C11H15FN2O5 (C2); r2SCAN+rVV10; effective mass of electrons along the crystallographic b axis: 5.4 m₀; effective electron mass at 17° to the ab-plane normal: 23 m₀